Computed values

## BaHgTiSe4 in I-4
r2SCAN results
conventional cell volume (Z = 2): 431.9 Å³
volume per atom: 30.85 Å³

## SnZr2SiO8 in Cmm2
rigid-ion Morse (force field) results
conventional cell volume (24 atoms): 273.9 Å³

## hexagonal Pt₃Ni₃TiZr in #194
r2SCAN results
conventional cell volume: 226.1 Å³
number of atoms in the cell: 16
volume per atom: 14.13 Å³

## trigonal CdPbSSe in #156
PBE results
conventional cell volume (Z = 1): 132.3 Å³

## tetragonal TiHfRu₄Si₄ in #123
PBEsol results
conventional cell volume: 150.0 Å³
number of atoms in the cell: 10

## tetragonal Si₂GeSn in #115
PET-MAD-S 1.6 (machine-learned potential) results
conventional cell volume: 97.29 Å³
number of formula units Z: 1

## tetragonal TiZr₂HfO₈ in #111
PBEsol results
conventional cell volume (12 atoms): 128.5 Å³

## cubic scandium mononitride
r2SCAN results
conventional cell volume (8 atoms): 91.77 Å³
volume per atom: 11.47 Å³

## hexagonal Nb₂Zr₃Ge₃B in #193
r2SCAN results
conventional cell volume (18 atoms): 302.2 Å³

## trigonal Ni₉Fe₂Mn in #164
PBEsol results
conventional cell volume (12 atoms): 128.2 Å³

## rhombohedral In₂Ga₃N₅ in #166
PET-OMat-S (machine-learned potential) results
conventional cell volume (hexagonal axes): 332.6 Å³
number of formula units Z: 3

## Ti2Hg2C in P-3m1
r2SCAN results
conventional cell volume (Z = 1): 80.65 Å³

## Y6NiCu5Si6 in P-62m
PBEsol results
conventional cell volume (Z = 1): 322.9 Å³

## rhombohedral Zn₅MgO₆ in #146
rigid-ion Morse (force field) results
conventional cell volume (hexagonal axes, 36 atoms): 421.2 Å³

## monoclinic Sn₂ZrSe₆ in #12
HSE06+D3(BJ) results
conventional cell volume: 443.1 Å³
number of atoms in the cell: 18

## CePO4 in P21/c
rVV10 results
conventional cell volume (24 atoms): 309.1 Å³